DFT results

Within r2SCAN with HSE06's shift, a-(In2O3)0.463(Al2O3)0.19(SnO2)0.231(ZnO)0.116 (remark: a learned potential made the glass) is found to have a RI at 633 nm of 2.015.

a-B34Si29N21H16 (ρ = 2.310 g/cm³) was studied in r2SCAN with HSE06's shift (remark: a learned potential made the glass; this method failed a lab check: refractive index), where its RI at 633 nm equals 3.047.

a-B26C48N26 (at.%, ρ = 3.254 g/cm³) was studied in r2SCAN with HSE06's shift (remark: a learned potential made the glass; this method failed a lab check: refractive index), where its RI at 633 nm equals 2.616.

Within r2SCAN with HSE06's shift, amorphous Sn67In22Ga11 oxide (remark: a learned potential made the glass) is found to have a RI at 633 nm of 2.091.

Within r2SCAN with HSE06's shift, a-(In2O3)0.289(Ga2O3)0.273(SnO2)0.438 (remark: a learned potential made the glass) is found to have a RI at 633 nm of 2.046.

a-(ZnO)0.48(SnO2)0.32(SiO2)0.2 was studied in r2SCAN with HSE06's shift (remark: a learned potential made the glass), where its RI at 633 nm equals 1.922.

Within r2SCAN with HSE06's shift, amorphous Sn65In21Zn14 oxide (remark: a learned potential made the glass) is found to have a RI at 633 nm of 2.085.